Computed values

r2SCAN with HSE06 band edges gives an O-site vacancy in SrGa2Si2O8 feldspar (Wyckoff site 8f, x = 0.25, y = 0.38, z = 0.01, optimal growth conditions for forming this defect) (remark: further charges may be stable) a defect formation energy at the valence band maximum (q = +1) of -0.39 eV.
HSE06 hybrid DFT gives a (11-20) film of Y2C (about 7 Å thick, with lanthanum in place of the outermost yttrium) a work function φ of 2.40 eV.
r2SCAN meta-GGA predicts that ZnInGa (C2/m) has a Zn-site Vzz of -1.78 ×10²¹ V/m², a Zn quadrupolar asymmetry parameter ηQ of 0.04, an absolute value of the nuclear quadrupole coupling constant of zinc of 5.26 MHz, a highest NQR transition frequency for Zn of 1.58 MHz, an In-site Vzz of 9.09 ×10²¹ V/m² and an In quadrupolar asymmetry parameter ηQ of 0.93.
r2SCAN-L predicts that Cd5MgSe4Te2 (No. 156) has a V/N of 30.7 Å^3/atom.
r2SCAN meta-GGA gives Nb2Mn (No. 139) a K0 of 209 GPa.
r2SCAN+rVV10 and r2SCAN predicts that WS2 (No. 187) has a phonon frequency ω of the mode with the highest Raman intensity of 356 1/cm, an area percentage of the strongest Raman peak of 55, a scattering efficiency of the strongest Raman line of 1600 ×10⁻⁹ per cm per sr, a total Raman scattering efficiency S of 2800 ×10⁻⁹ per cm per sr and a mean optical dielectric constant of 10.16. In the lab, WS2 (3R, R3m) shows an electronic permittivity of 19 (in the basal plane, 298 K, derived from reflectance at 0.83 um).
r2SCAN meta-GGA gives LaNiRhAl2 (No. 129) a reflectivity (450 nm) of 56 %, a reflectivity (550 nm) of 58 %, a reflectivity (633 nm) of 55 % and a reflectivity (650 nm) of 55 %.
r2SCAN meta-GGA predicts that an Ag3Sb/Cd2SeTe (110) Schottky junction has an interface energy E_int of 0.52 J/m2.
r2SCAN meta-GGA predicts that Cu2MgSiS4 (No. 121) (at a temperature of 300 K) has a frequency at 50% cumulative lattice thermal conductivity of 40 1/cm and a frequency at 90% cumulative lattice thermal conductivity of 108 1/cm.
r2SCAN meta-GGA predicts that Cu5S4 (No. 121) has a S-site Vzz of 3.50 ×10²¹ V/m², a S quadrupolar asymmetry parameter ηQ of 0.03, an absolute value of the nuclear quadrupole coupling constant of sulfur of 5.88 MHz and a highest NQR transition frequency for S of 2.94 MHz.
r2SCAN meta-GGA predicts that Y6ZnS5 (No. 12) has a σ_abs/V for a small spherical nanoparticle in water at λ = 400–700 nm of 35 μm²/μm³ and a σ_abs/V for a small spherical nanoparticle in water at λ = 700–1350 nm of 7.9 μm²/μm³.
r2SCAN + spin-orbit coupling predicts that holes in Hg2P2O7·2H2O (No. 2) (remark: The holes are so heavy that they may hop rather than move in bands, which the calculation assumes) has a Seebeck coefficient at 900 K and a carrier concentration of 1e+18 cm⁻³ of 794 μV/K, a Seebeck coefficient at 900 K and a carrier concentration of 1e+19 cm⁻³ of 595 μV/K, a Seebeck coefficient at 900 K and a carrier concentration of 1e+20 cm⁻³ of 397 μV/K and a Seebeck coefficient at 900 K and a carrier concentration of 1e+21 cm⁻³ of 195 μV/K.
r2SCAN meta-GGA gives Ba3Mg3In8 (No. 71) a TCR at 300 K of 0.35 % per K, a ρ(77 K) of 7.9 μΩ-cm, a 300 K resistivity of a 8 nm line along the most conductive of the three axes of 60 μΩ-cm, a 300 K current-weighted mean free path of conduction electrons of 9.0 nm, a Drude lifetime τD at T = 300 K of 13 fs and a κel at 300 K from the Wiedemann–Franz relation of 19 W/m·K.
r2SCAN meta-GGA predicts that CaThSi2O7 (No. 5) has a formation energy relative to the convex hull of 46 meV per atom, a crystal binding energy relative to isolated atoms of 6.81 eV per atom, a crystal density of 4.81 g/cc and a heat of formation with spin-orbit effects included of -3.423 eV per atom.
G0W0@r2SCAN gives Sr4ZrN4 (P-1) (gap: G0W0, wavelength: 589, thickness: 500) a calculated Eg (G0W0, target gap for shifting the spectrum) of 1.84 eV.
HSE06 hybrid DFT gives a Sb-for-Al substitution in a-Al28.57Mg14.29O57.14 (remark: this method failed its lab check; a learned potential made the glass) a std. dev. of the +2/+1 charge transition level (above VBM, over sites) of 0.56 eV, a std. dev. of the +1/0 charge transition level (above VBM, over sites) of 0.43 eV and a std. dev. of the +2/0 charge transition level (above VBM, over sites) of 0.48 eV.